MACE-MPA-0 (machine-learned potential) run on Mn3CoO4 (#166) finished: unit cell volume (hexagonal axes, Z = 3) = 271.4 Å³
DFT-r2SCAN run on BiAuO3 (#62) finished: unit cell volume = 326.2 Å³, number of atoms in the cell = 20
DFT-r2SCAN run on Pb5SnSeS5 (#6) finished: unit cell volume (12 atoms) = 323.3 Å³
r2SCAN+rVV10 run on RbTe6 (#15) finished: unit cell volume = 1002 Å³, number of atoms in the cell = 28
SevenNet-0 (machine-learned potential) run on Sc3GaN4 (#123) finished: unit cell volume (8 atoms) = 88.33 Å³
DFT-r2SCAN run on NaNi2Te3 (#166) finished: unit cell volume (hexagonal axes, Z = 6) = 1102 Å³
DFT-r2SCAN run on Rh4Zn3Ga (#139) finished: unit cell volume (Z = 2) = 213.0 Å³, volume per atom = 13.31 Å³
AM05 run on C15 TaV2 (#227) finished: unit cell volume = 352.3 Å³, number of atoms in the cell = 24, volume per atom = 14.68 Å³